Simulation summary

At the DFT-PBE level, LiMn6Bi6 (space group P-62m, No. 189) shows a conventional cell volume of 289.1 Å³ and a number of atoms in the cell of 13.
At the DFT-PBE level, Ca3CdF8 (space group Pm-3m, No. 221) shows a unit-cell volume of 166.9 Å³, a number of atoms in the cell of 12 and a volume per atom of 13.91 Å³.
At the r2SCAN+U level, Mn8WSi15O40 (space group P-1, No. 2) shows a volume of the unit cell of 636.2 Å³ and a number of formula units Z of 1.
At the r2SCAN+rVV10 level, Rb3Mo7S14F3 (space group C2/m, No. 12) shows a unit cell volume (Z = 4) of 2229 Å³.
According to SevenNet-l3i5 (machine-learned potential), TeMoO6 (space group P21/m) has a cell volume (Z = 2) of 229.1 Å³.
According to DFT-PBE, GeRuSe4 (space group Cmmm, No. 65) has a unit cell volume of 271.2 Å³ and a number of atoms in the cell of 12.
According to MACE-MPA-0 (machine-learned potential), Si5C2Ge3 (space group R3m, No. 160) has a volume of the conventional unit cell (hexagonal axes) of 500.8 Å³, a number of formula units Z of 3 and a volume per atom of 16.69 Å³.
According to DFT-PBE, ZnCd3O4 (space group P-43m, No. 215) has a unit-cell volume of 125.8 Å³, a number of atoms in the cell of 8 and a volume per atom of 15.73 Å³.
According to DFT-PBEsol, VNbS4 (space group Cmmm, No. 65) has a unit cell volume of 218.7 Å³ and a number of atoms in the cell of 12.
At the DFT (LDA) level, Ni2PdSn (space group P4/mmm) shows a unit cell volume (4 atoms) of 52.96 Å³.
At the r2SCAN+SOC level, Y3CuSe6 (space group P-1, No. 2) shows a unit cell volume (10 atoms) of 253.0 Å³.
According to DFT-PBEsol, La2CrAl3 (space group P6_3/mmc, No. 194) has a volume of the conventional unit cell of 255.2 Å³ and a number of formula units Z of 2.
At the DFT-PBEsol level, Sr5Te2S2Se (space group C2/m, No. 12) shows a cell volume of 616.9 Å³, a number of formula units Z of 2 and a volume per atom of 30.85 Å³.
According to r2SCAN+SOC, RaPbSe2 (space group R-3m, No. 166) has a unit cell volume (hexagonal axes, 12 atoms) of 414.1 Å³ and a volume per atom of 34.51 Å³.
According to r2SCAN+D4, Sb2STeSe (space group P2/m, No. 10) has a unit cell volume of 282.6 Å³, a number of formula units Z of 2 and a volume per atom of 28.26 Å³.
At the MACE-MPA-0 (machine-learned potential) level, Cu4ZnGe (space group P-1, No. 2) shows a unit cell volume of 78.18 Å³, a number of formula units Z of 1 and a volume per atom of 13.03 Å³.
According to r2SCAN+rVV10, cubic perovskite RbPbCl3 (space group Pm-3m) has a unit cell volume (Z = 1) of 176.8 Å³.
According to r2SCANh, Mg18Hg17ZnS36 (space group C2, No. 5) has a volume of the unit cell of 3447 Å³ and a number of atoms in the cell of 144.
According to DFT-r2SCAN, PtRh2S4 (space group Fd-3m) has a unit cell volume (56 atoms) of 959.8 Å³.
According to DFT-PBE, Cs2RbF3 (space group I4/mmm, No. 139) has a cell volume V (12 atoms) of 325.2 Å³.
According to DFT-PBEsol, SnGeS2 (space group R-3m, No. 166) has a unit-cell volume (hexagonal axes) of 510.0 Å³ and a number of formula units Z of 6.
At the r2SCAN+rVV10 level, CF4 (space group I-43m, No. 217) shows a unit cell volume of 131.7 Å³, a number of formula units Z of 2 and a volume per atom of 13.17 Å³.
At the SOGGA level, Nb3W4Mo (space group I4/mmm, No. 139) shows a unit cell volume (32 atoms) of 515.4 Å³.
At the DFT-PBEsol level, Sn4HfZr3S12 (space group Pm, No. 6) shows a unit-cell volume of 460.9 Å³ and a number of formula units Z of 1.
According to DFT-r2SCAN, Sr2PtIn6 (space group P-3m1, No. 164) has a cell volume V (9 atoms) of 235.8 Å³ and a volume per atom of 26.20 Å³.
According to DFT-r2SCAN, EuInN (space group P4/nmm, No. 129) has a unit cell volume (6 atoms) of 115.3 Å³.
According to DFT-r2SCAN, Mn2NiMoO6 (space group R3) (remark: doubtful) has a cell volume (hexagonal axes) of 309.8 Å³ and a number of formula units Z of 3.
According to SOGGA, CuAgIn4Sn4 (space group Amm2, No. 38) has a volume of the conventional unit cell (20 atoms) of 455.6 Å³.
According to vdW-DF3-opt2, Hf2NbTc3 (space group P4/mmm, No. 123) has a conventional cell volume (Z = 1) of 99.84 Å³.
According to DFT-r2SCAN, HfSc3Co2 (space group Fmm2, No. 42) has a conventional cell volume (24 atoms) of 438.9 Å³.
According to DFT-PBE, orthorhombic tridymite (SiO2) (space group C222_1, No. 20) has a volume of the conventional unit cell of 376.6 Å³ and a number of atoms in the cell of 24.
At the rev-vdW-DF2 level, AlBrCl4 (space group C2/c, No. 15) shows a cell volume V (Z = 4) of 625.4 Å³.